First-principles data

Compound; Space group; Functional; Result
chromium cobalt carbide (Cr2CoC); Pnma, #62; r2SCAN; "field gradient Vzz (Cr) 1.81 ×10²¹ V/m²; field gradient's asymmetry (Cr) 0.56; quadrupole coupling size (Cr) 6.58 MHz; highest NQR line (Cr) 3.45 MHz; field gradient Vzz (Co) -3.79 ×10²¹ V/m²; field gradient's asymmetry (Co) 0.82"
Ba2MnNbO6; I4/mmm; r2SCAN+U; "field gradient Vzz (Ba) 1.19 ×10²¹ V/m²; field gradient's asymmetry (Ba) 0.00; quadrupole coupling size (Ba) 6.78 MHz; highest NQR line (Ba) 3.39 MHz; field gradient Vzz (Mn) -1.80 ×10²¹ V/m²; field gradient's asymmetry (Mn) 0.01"
Zr3FeN; Cmcm; r2SCAN; "field gradient Vzz (Fe) 3.14 ×10²¹ V/m²; field gradient's asymmetry (Fe) 0.84; field gradient Vzz (N) 0.64 ×10²¹ V/m²; field gradient's asymmetry (N) 0.44; quadrupole coupling size (N) 0.316 MHz; highest NQR line (N) 0.272 MHz"
calcium yttrium silicide (CaYSi2); Cmcm, #63; r2SCAN; "field gradient Vzz (Si) 2.52 ×10²¹ V/m²; field gradient's asymmetry (Si) 0.81"
Mo2Ca2Sr3BaO12; R3m, #160; r2SCAN; "field gradient Vzz (Ba) 1.10 ×10²¹ V/m²; field gradient's asymmetry (Ba) 0.00; quadrupole coupling size (Ba) 6.30 MHz; highest NQR line (Ba) 3.15 MHz"
Fe4Rh2GaSi; P-4m2; r2SCAN; "field gradient Vzz (Si) 0.06 ×10²¹ V/m²; field gradient's asymmetry (Si) 0.00"
tungsten molybdenum beryllium boride (WMoBeB); Amm2, #38; r2SCAN; "field gradient Vzz (Be) 0.07 ×10²¹ V/m²; field gradient's asymmetry (Be) 0.10; quadrupole coupling size (Be) 0.089 MHz; highest NQR line (Be) 0.045 MHz; field gradient Vzz (B) 0.09 ×10²¹ V/m²; field gradient's asymmetry (B) 0.54"
Nb14IrGa intermetallic; Cmmm, #65; r2SCAN; "field gradient Vzz (Ga) 6.59 ×10²¹ V/m²; field gradient's asymmetry (Ga) 0.18; quadrupole coupling size (Ga) 27.2 MHz; highest NQR line (Ga) 13.7 MHz"
francium bismuth fluoride (FrBiF6); R-3, #148; r2SCAN; "field gradient Vzz (Fr) 11.1 ×10²¹ V/m²; field gradient's asymmetry (Fr) 0.00; field gradient Vzz (Bi) -4.45 ×10²¹ V/m²; field gradient's asymmetry (Bi) 0.00; quadrupole coupling size (Bi) 45.4 MHz; highest NQR line (Bi) 7.57 MHz"
yttrium ruthenium indium silicide (Y2Ru5InSi2); P4/mbm, #127; r2SCAN; "field gradient Vzz (Si) 0.89 ×10²¹ V/m²; field gradient's asymmetry (Si) 0.70"
CsAlN4H8; P4/n, #85; r2SCAN+rVV10; "field gradient Vzz (Cs) 5.93 ×10²¹ V/m²; field gradient's asymmetry (Cs) 0.00; quadrupole coupling size (Cs) 0.492 MHz; highest NQR line (Cs) 0.105 MHz; field gradient Vzz (Al) -0.89 ×10²¹ V/m²; field gradient's asymmetry (Al) 0.00"
PdCu6Zn intermetallic; P-6m2, #187; r2SCAN; "field gradient Vzz (Pd) 0.78 ×10²¹ V/m²; field gradient's asymmetry (Pd) 0.00; quadrupole coupling size (Pd) 12.4 MHz; highest NQR line (Pd) 3.71 MHz; field gradient Vzz (Zn) 0.44 ×10²¹ V/m²; field gradient's asymmetry (Zn) 0.00"